Within r2SCAN meta-GGA, 4H-SiC(0001) contacted by ZrGe2 is found to have an energy per unit interface area of 1.57 J/m2. Within r2SCAN meta-GGA, Cd2SeTe(001) contacted by V3Si is found to have an energy per unit interface area of 0.982 J/m2. AlGaN2(10-10) contacted by Gd was studied in r2SCAN meta-GGA, where its energy per unit interface area equals -1.79 J/m2. Ir2Si on GaN(0001) was studied in r2SCAN meta-GGA, where its energy per unit interface area equals 1.42 J/m2. Within r2SCAN meta-GGA, 4H-SiC(0001) contacted by La2Ni3 is found to have an energy per unit interface area of 0.99 J/m2. Within r2SCAN meta-GGA, ZnO(0001) contacted by Y5Si3 is found to have an energy per unit interface area of -4.50 J/m2. Within r2SCAN meta-GGA, Si(111) contacted by TiOs is found to have an energy per unit interface area of 1.12 J/m2. 3C-SiC(110) contacted by NbZn3 was studied in r2SCAN meta-GGA, where its energy per unit interface area equals 2.56 J/m2. Within r2SCAN meta-GGA, La5Si3 on Si(001), with segregated Te is found to have an energy per unit interface area of -0.30 J/m2. TiPt3 on 6H-SiC(0001) was studied in r2SCAN meta-GGA, where its energy per unit interface area equals 0.94 J/m2. 6H-SiC(000-1) contacted by TiRh3 was studied in r2SCAN meta-GGA, where its energy per unit interface area equals 0.74 J/m2. Within r2SCAN meta-GGA, Hf5Si3 on c-BN(001) is found to have an energy per unit interface area of 2.94 J/m2.